Al4TeSeS2 (Fmm2, orthorhombic); MACE-MPA-0 (machine-learned potential) (remark: doubtful: it relaxed to a cell whose proportions differ from the given one's by over 8%); conventional cell volume (32 atoms) 837.2 Å³; volume per atom 26.16 Å³